At the rSCAN level, GaAsO4 in P21/c shows a unit cell volume of 114.0 Å³ and a number of formula units Z of 2.

At the DFT (PBE) level, InGaO3 in R3 shows a unit cell volume (hexagonal axes, Z = 6) of 375.7 Å³.

At the r2SCAN+D3(BJ) level, Ba5O4 in I4/m shows a unit cell volume (18 atoms) of 431.5 Å³.

According to PET-OMat-S (machine-learned potential), BaSrPd4As4 in Cmmm has a unit-cell volume of 421.1 Å³ and a number of formula units Z of 2.

At the DFT (r2SCAN) level, BaSr8CaSi4Se8 in R-3m shows a unit cell volume (hexagonal axes) of 1885 Å³ and a number of formula units Z of 3.

At the BEEF-vdW level, AgCuHgSnSe4 in I-4 shows a volume of the conventional unit cell (16 atoms) of 450.5 Å³.

According to r2SCAN+D3(BJ), C6H5BrN2 in P-1 has a cell volume of 339.5 Å³ and a number of formula units Z of 2.

At the DFT (r2SCAN) level, Ba3Ag2In4 in C2/m shows a unit cell volume (18 atoms) of 583.6 Å³ and a volume per atom of 32.42 Å³.

At the vdW-DF3-opt2 level, K2FeGe3Se8 in P21 shows a unit-cell volume of 1560 Å³, a number of formula units Z of 4 and a volume per atom of 27.85 Å³.

At the DFT (r2SCAN) level, Li5ZrN3 in R3m shows a unit cell volume (hexagonal axes, Z = 3) of 252.7 Å³.

According to r2SCAN+rVV10, Ba2ZnAs2 in Ibam has a conventional cell volume (Z = 4) of 604.2 Å³.

At the DFT (LDA) level, ZrAgIn2 in P4/mmm shows a volume of the conventional unit cell (4 atoms) of 78.41 Å³.